Simulation summary

r²SCAN + spin-orbit coupling run on Ca5N6Si2 (C2/c), p-type transport finished: thermopower at 600 K for a doping level of 1e+18 cm⁻³ = 651 uV/K, thermopower at 600 K for a doping level of 1e+19 cm⁻³ = 453 uV/K, thermopower at 600 K for a doping level of 1e+20 cm⁻³ = 259 uV/K, thermopower at 600 K for a doping level of 1e+21 cm⁻³ = 95 uV/K
HSE06 + spin-orbit coupling run on CaO6SnTe (P-31c), free carriers (electrons) finished: thermopower at 600 K for a doping level of 1e+18 cm⁻³ = -474 uV/K, thermopower at 600 K for a doping level of 1e+19 cm⁻³ = -279 uV/K, thermopower at 600 K for a doping level of 1e+20 cm⁻³ = -112 uV/K
HSE06 + spin-orbit coupling run on Ag2AsPSe4 (P1), p-type transport finished: thermopower at 600 K for a doping level of 1e+18 cm⁻³ = 729 uV/K, thermopower at 600 K for a doping level of 1e+19 cm⁻³ = 531 uV/K, thermopower at 600 K for a doping level of 1e+20 cm⁻³ = 334 uV/K, thermopower at 600 K for a doping level of 1e+21 cm⁻³ = 147 uV/K
r²SCAN + spin-orbit coupling run on Ge2Sb2Se5 (P-3m1), holes (remark: The undoped crystal's own electrons and holes change the coefficient by 10 μV/K or more up to 10²⁰ per cm³ at 300 K, up to 10²⁰ at 600 K and up to 10²⁰ at 900 K, and the second set's often at heavier doping and lower temperature too. Those values, of which some even have their sign reversed, hang on the overlap, and on giving electrons and holes the same relaxation time. r2SCAN can close a real gap. HSE06 gives these bands no gap) finished: thermopower at 600 K for a doping level of 1e+18 cm⁻³ = -18 uV/K, thermopower at 600 K for a doping level of 1e+19 cm⁻³ = -15 uV/K, thermopower at 600 K for a doping level of 1e+20 cm⁻³ = 16 uV/K, thermopower at 600 K for a doping level of 1e+21 cm⁻³ = 25 uV/K
HSE06 + spin-orbit coupling run on cubic perovskite AgNbO3, free carriers (electrons) finished: thermopower at 600 K for a doping level of 1e+18 cm⁻³ = -676 uV/K, thermopower at 600 K for a doping level of 1e+19 cm⁻³ = -478 uV/K, thermopower at 600 K for a doping level of 1e+20 cm⁻³ = -284 uV/K, thermopower at 600 K for a doping level of 1e+21 cm⁻³ = -108 uV/K
HSE06 + spin-orbit coupling run on Na3BeAlSi2O8 (P21212), electrons finished: thermopower at 600 K for a doping level of 1e+18 cm⁻³ = -493 uV/K, thermopower at 600 K for a doping level of 1e+19 cm⁻³ = -297 uV/K, thermopower at 600 K for a doping level of 1e+20 cm⁻³ = -123 uV/K
r²SCAN + spin-orbit coupling run on ZrOS (P213), holes finished: thermopower at 600 K for a doping level of 1e+18 cm⁻³ = 671 uV/K, thermopower at 600 K for a doping level of 1e+19 cm⁻³ = 473 uV/K, thermopower at 600 K for a doping level of 1e+20 cm⁻³ = 282 uV/K, thermopower at 600 K for a doping level of 1e+21 cm⁻³ = 124 uV/K
HSE06 + spin-orbit coupling run on zinc tin oxide (ZnSnO2) (C2/m), free carriers (electrons) finished: thermopower at 600 K for a doping level of 1e+18 cm⁻³ = -560 uV/K, thermopower at 600 K for a doping level of 1e+19 cm⁻³ = -362 uV/K, thermopower at 600 K for a doping level of 1e+20 cm⁻³ = -175 uV/K, thermopower at 600 K for a doping level of 1e+21 cm⁻³ = -49 uV/K
r²SCAN + spin-orbit coupling run on hexagonal GaTe (P63/mmc), p-type transport (remark: The undoped crystal's own electrons and holes change the coefficient by 10 μV/K or more up to 10¹⁸ per cm³ at 600 K and up to 10¹⁹ at 900 K, and the second set's often at heavier doping and lower temperature too. Those values hang on the gap, and on giving electrons and holes the same relaxation time. r2SCAN usually makes a gap too narrow. HSE06 gives these bands a gap of 0.78 eV) finished: thermopower at 600 K for a doping level of 1e+18 cm⁻³ = 348 uV/K, thermopower at 600 K for a doping level of 1e+19 cm⁻³ = 260 uV/K, thermopower at 600 K for a doping level of 1e+20 cm⁻³ = 102 uV/K
r²SCAN + spin-orbit coupling run on cubic As2Si, free carriers (electrons) (remark: The undoped crystal's own electrons and holes change the coefficient by 10 μV/K or more up to 10²¹ per cm³ at 300 K, up to 10²¹ at 600 K and up to 10²¹ at 900 K, and the second set's often at heavier doping and lower temperature too. Those values, of which some even have their sign reversed, hang on the overlap, and on giving electrons and holes the same relaxation time. r2SCAN can close a real gap. HSE06 gives these bands no gap) finished: thermopower at 600 K for a doping level of 1e+18 cm⁻³ = 10 uV/K, thermopower at 600 K for a doping level of 1e+19 cm⁻³ = 10 uV/K, thermopower at 600 K for a doping level of 1e+20 cm⁻³ = 10 uV/K, thermopower at 600 K for a doping level of 1e+21 cm⁻³ = 5 uV/K
HSE06 + spin-orbit coupling run on strontium titanium nitride (SrTiN2) (P4/nmm), p-type transport finished: thermopower at 600 K for a doping level of 1e+18 cm⁻³ = 722 uV/K, thermopower at 600 K for a doping level of 1e+19 cm⁻³ = 524 uV/K, thermopower at 600 K for a doping level of 1e+20 cm⁻³ = 329 uV/K, thermopower at 600 K for a doping level of 1e+21 cm⁻³ = 147 uV/K
HSE06 + spin-orbit coupling run on zeta-O5V2, free carriers (electrons) finished: thermopower at 600 K for a doping level of 1e+18 cm⁻³ = -681 uV/K, thermopower at 600 K for a doping level of 1e+19 cm⁻³ = -483 uV/K, thermopower at 600 K for a doping level of 1e+20 cm⁻³ = -284 uV/K, thermopower at 600 K for a doping level of 1e+21 cm⁻³ = -83 uV/K